With r²SCAN+U, we obtain for a (10-1)-oriented surface of monoclinic FeCuY2O6 in P21/c, #14 (terminated by 2 O, with O beneath, from the bulk band edges) a surface electron affinity of 4.98 eV. Calculations on the 99Ru Mössbauer spectrum of Mn6RuIr in P4/m with r²SCAN yield an isomer shift against Ru metal (Ru) of -0.12 mm/s, a quadrupole coupling (Ru) of -0.02 mm/s, a field gradient Vzz (Ru) of -0.24 ×10²¹ V/m² and a field gradient's asymmetry (Ru) of 0.00. With HSE, we obtain for triclinic Fe2LiRbCl6 in P1, #1 a sizes of the largest moments within atomic spheres (Fe) of 3.52 μB. Calculations on orthorhombic Ru5Cr in Amm2, #38 with r²SCAN yield a largest spin moment within a sphere of 2.23 μB. With r²SCAN, we obtain for orthorhombic AlMn4V3 in Pmmm, #47 (remark: metallic, and in good metals electrons carry most of the heat) a bulk over shear modulus of 1.18, a longitudinal sound speed of 5.87 km/s, a transverse sound speed of 3.70 km/s, a mean sound speed of 4.07 km/s, a Debye temperature of 508 K and a minimum lattice thermal conductivity of 1.3 W/(m K). With r²SCAN+rVV10, we obtain for Cs3PbIn3Br8 in R-3m an electron density of states mass of 0.56 m_e, an effective density of conduction states at 300 K of 1e+19 per cm³, a distance to the next conduction band of 0.63 eV, a hole mass of 2.3 m_e, a hole density of states mass of 3.8 m_e and an effective density of valence states at 300 K of 1.8e+20 per cm³. Calculations on orthorhombic In5AuSr2 in Cmcm, #63 with r²SCAN yield an electrons per atom (filled shells, Au 5d) of 9.7, a band centre from the Fermi level (filled shells, Au 5d) of -4.61 eV, an electrons per atom (filled shells, In 5s) of 1.2, a band centre from the Fermi level (filled shells, In 5s) of -5.58 eV, an electrons per atom (filled shells, In 5p) of 2.3 and a band centre from the Fermi level (filled shells, In 5p) of -2.82 eV. With PET-OMat-S (machine-learned potential), we obtain for arsenopyrite-type FeAsTe (-2% uniaxial strain along [010]) an energy relative to the unstrained cell of 4.985 meV/atom and a uniaxial stress, positive in tension of -4.535 GPa. Calculations on KLi6TaO6 in R-3m with r²SCAN yield an energy above hull of 0.0 meV/atom, a cohesive energy of 4.91 eV/atom, a density of 4.27 g/cm³ and a formation energy with spin-orbit coupling of -2.388 eV/atom. With r²SCAN+rVV10, we obtain for amorphous Al0.92Sc0.08O1.5 (remark: a learned potential made the glass) a Cahill-Pohl minimum thermal conductivity at 300 K of 1.4 W/(m K), a Cahill-Pohl minimum thermal conductivity at high temperature of 1.9 W/(m K), a longitudinal speed of sound of 7.97 km/s and a transverse speed of sound of 4.35 km/s. With r²SCAN, we obtain for tetragonal Zr2Si in I4/mcm, #140 a phonon-limited resistivity at 300 K along the best direction in r2SCAN of 11.99 μΩ cm, a ratio of the highest to the lowest resistivity by direction in r2SCAN of 2.59, a phonon-limited resistivity at 77 K by Ziman's formula in r2SCAN of 2.42 μΩ cm, a rise of the phonon-limited resistivity with temperature at 300 K in r2SCAN of 0.380 % per K, a Drude lifetime of the electrons at 300 K in r2SCAN of 19.2 fs and a plasma energy in r2SCAN of 3.54 eV. Calculations on orthorhombic Ag2LaSb2 in Cmcm, #63 with r²SCAN+rVV10 yield an electrons per atom (filled shells, Sb 5s) of 1.6, a band centre from the Fermi level (filled shells, Sb 5s) of -9.32 eV, an electrons per atom (filled shells, Sb 5p) of 3.5 and a band centre from the Fermi level (filled shells, Sb 5p) of -2.66 eV. With r²SCAN+rVV10, we obtain for Im-3m Cs(100) on Pm-3m LiTl(100) a work of separation of 0.69 J/m², a shortest distance across of 3.49 Å and a contact potential of -1.78 eV. Calculations on orthorhombic NiMgGe in Pnma, #62 with r²SCAN yield an interband ε2 (0.5 eV) of 45, an interband ε2 (0.75 eV) of 46, an interband ε2 (1 eV) of 45, an interband ε2 (1.25 eV) of 33, an interband ε2 (1.5 eV) of 22 and an interband ε2 (2 eV) of 14. Calculations on tetragonal ZnSiAs2(110) grown on tetragonal CuAlSe2(110) with r²SCAN+rVV10 (remark: not checked against measurements) yield a valence offset (film less substrate) of 0.18 eV and a conduction offset (film less substrate) of -0.02 eV. With r²SCAN+rVV10, we obtain for monoclinic HfHg3S2Cl6 in P21/c, #14 a net moment of 0.00 μB/atom.